We ran r²SCAN on U2GeN2 (space group I4/mmm) (remark: the crystal is unstable) and found that its exothermicity of the reaction with ice is 2.86 eV per molecule. When Ni3Si (space group Pm-3m) (-0.8% uniaxial strain along [111]) is calculated with GGA-PBEsol, the volume per atom is 10.3 Å3/atom. When ScAlN2 (space group R-3m) is calculated with GGA-PBEsol, the CBM effective mass is 0.35 m_e. When chalcopyrite AgGaS2 is calculated with GGA-PBE, the calculated band gap is 0.92 eV. Experiment gives AgGaS2 (I-42d) a band gap of 2.56 eV. We ran LDA on a neutral Si-on-Ti antisite in TiSi (space group Cmmm) (32 atoms/cell) and found that its mean density of states in a window of roughly ±0.4 eV centred on EF is 0.623 states/eV per atom. When Cs2TiO3 (space group Cmcm) is calculated with HSEsol, the calculated band gap is 5.16 eV. When Cs3LiAg2Te3 (space group Cmcm) is calculated with r2SCAN+rVV10, the min ω_opt(Γ) is 35 cm^-1 and the ω_max(Γ) with LO–TO splitting is 348 cm^-1. We ran r²SCAN on TaSbO4 (space group P21/c) and found that its E_f is -2.38 eV atom⁻¹. When Li2Zr(CN2)3 (space group R-3c) is calculated with r²SCAN, the volume per atom is 11.6 Å3/atom. We ran r2SCAN+rVV10 on MnZrN (space group P4/nmm) and found that its mass density is 6.93 g/cm³, its cohesive energy is 6.03 eV atom⁻¹ and its DOS(EF) is 0.497 per eV per atom. We ran optB88-vdW on Sc2CCl2 (space group R-3m) and found that its volume per atom is 18.1 Å3/atom. We ran GGA-PBE on γ-CsPbBr3 and found that its mass density is 4.59 g/cm³, its formation energy with respect to competing phases is -19 meV/atom and its cohesive energy is 2.89 eV atom⁻¹. As measured, it has a density of 4.86 g/cm³ (orthorhombic).